## Cd2Os(CN)6 (P-31m, no. 162), at T = 300 K
r2SCAN results
C_V per unit volume: 1.88 MJ/(m³ K)

## FeZrF6 (P-1, no. 2), at T = 300 K
r2SCAN+U results
C_V per unit volume: 2.29 MJ/(m³ K)